Calculated properties

Mn<sub>6</sub>FePtGe (space group No. 6) | r2SCAN | net magnetic moment: 3.83 μB/formula unit
Zn3InFeO6 (space group R3m) | r2SCAN (remark: other calculations of this phase find no net moment) | magnetic moment per formula unit: 4.98 μB
RaPtO<sub>3</sub> (space group No. 186) | r²SCANh | total spin moment: 0.00 μB/formula unit
cubic YSn<sub>3</sub> | r2SCAN | total spin moment per formula unit: 0.00 μB
NaLiMn<sub>2</sub>S<sub>4</sub> (space group No. 25) | AM05 (remark: not the ground state) | net magnetic moment: 7.89 μB per formula unit
Tl<sub>2</sub>ZnF<sub>4</sub> (space group No. 139) | r2SCAN | net magnetic moment: 0.00 μB/formula unit
RbSmS<sub>2</sub> (space group No. 166) | r2SCAN (remark: 4f moments left out) | total magnetic moment: 0.00 μB per formula unit
PbSnO<sub>2</sub> (space group No. 7) | r²SCAN+rVV10 | magnetic moment: 0.00 μB/formula unit
GeCr2SiTe6 (space group R3) | revPBE (remark: another spin order may be lower) | total magnetic moment: 6.0 μB per formula unit
CsAcNb<sub>2</sub>O<sub>7</sub> (space group No. 123) | HSE06 | total spin moment: 0.00 μB/formula unit
MnFePtNi (space group Imm2) | HSE06 (remark: doubtful: it relaxed to a cell whose proportions differ from the given one's by over 8%) | net magnetic moment: 0.00 μB/formula unit
CsAuTe (space group No. 51) | HSE06 | net magnetic moment: 0.00 μB/formula unit
SrMoFeP<sub>2</sub> (space group No. 119) | PBEsol (remark: another spin order may be lower) | total spin moment: 1.97 μB/formula unit
Na<sub>6</sub>Cu<sub>3</sub>Ti<sub>2</sub>GeO<sub>12</sub> (space group No. 2) | r²SCAN+U (remark: the magnetic order is undecided) | total moment μ<sub>tot</sub>: 3.00 μB per formula unit
Ba<sub>2</sub>ZnF<sub>6</sub> (space group No. 164) | PBE | magnetic moment: 0.00 μB/formula unit
ThH2I2 (space group P-3m1, no. 164) | r²SCAN+D4 | total magnetic moment: 0.00 μB per formula unit
Ti3Mn3N (space group Fd-3m) | PBEsol | total spin moment: 0.00 μB per formula unit
ScTaBe2B2 (space group P63/mmc) | r2SCAN | net moment: 0.00 μB/formula unit
Rb<sub>4</sub>PbPa<sub>3</sub>O<sub>12</sub> (space group No. 229) | r2SCAN | total spin moment: 0.99 μB/formula unit
Nb<sub>2</sub>CBi<sub>2</sub> (space group No. 164) | r2SCAN | magnetic moment: 0.00 μB per formula unit
Cu2ZrTe3 (space group C2/m) | r2SCAN | total spin moment: 0.00 μB per formula unit
AlTa2O6 (space group P42/mnm) | r²SCANh | total spin moment: 0.00 μB/formula unit
Ba<sub>12</sub>SrCa<sub>3</sub> (space group No. 123) | r2SCAN | magnetic moment: 0.72 μB/formula unit
CsCl-type GdCd (space group Pm-3m) | PBEsol | total moment μ<sub>tot</sub>: 7.58 μB per formula unit
LiSrLaH<sub>6</sub> (space group No. 107) | r²SCANh | net moment: 0.00 μB/formula unit
Hg<sub>4</sub>In<sub>2</sub>O<sub>7</sub> (space group No. 194) | r2SCAN | total magnetic moment per formula unit: 0.00 μB
Ti<sub>2</sub>ZrMoTe<sub>8</sub> (space group No. 10) | r²SCAN+rVV10 (remark: another spin order may be lower) | magnetic moment per formula unit: 2.13 μB
VPdCuP<sub>2</sub> (space group No. 25) | r²SCAN+rVV10 (remark: the magnetic order is undecided) | magnetic moment per formula unit: 0.00 μB
NdBeB<sub>2</sub>ON<sub>3</sub> (space group No. 159) | r2SCAN (remark: 4f moments left out) | net moment: 0.00 μB/formula unit
CoCu (space group No. 74) | WC (remark: another spin order may be lower) | total spin moment: 1.63 μB per formula unit
RbLi2AsS4 (space group I-42m, no. 121) | r2SCAN | net magnetic moment: 0.00 μB/formula unit
rock-salt VO (space group No. 225) | PBE+U (remark: in its own antiferromagnetic order) | magnetic moment per formula unit: 0.00 μB